{"formula": "amorphous silicon boron zirconium oxide (B/(Si+B+Zr) = 0.26, Zr/(Si+B+Zr) = 0.13)", "xc": "r2SCAN with HSE06's shift", "remark": "a learned potential made the glass", "calculated Tauc gap [eV]": 6.380, "refractive index at 633 nm": 1.549}
{"formula": "amorphous Se-Sb (46 at.% Sb, balance Se)", "xc": "r2SCAN with HSE06's shift", "remark": "a learned potential made the glass; this method failed a lab check: Tauc gap, between like materials", "calculated Tauc gap [eV]": 1.009}